First-principles data

Calculations on a two-dimensional (2D) nanosheet of monoclinic Bi2Sb2S3Te3 [Cm] (1 layer thick) with PET-OMAD-S+D3(BJ) (machine-learned potential) yield a cleavage energy of 0.64 J/m2.
Calculations on Rb2Pd3S4 [Fmmm] with HSEsol yield a calculated smallest direct band-gap energy Eg,dir of 2.35 eV, a density of 4.69 g cm⁻³ and a decomposition energy ΔEd (compound minus competing phases) of -68 meV/atom.